Calculated properties

formula	symmetry	method	total magnetic moment [μB per formula unit]
ZrCoPdIn	F-43m, No. 216	r²SCAN	0.00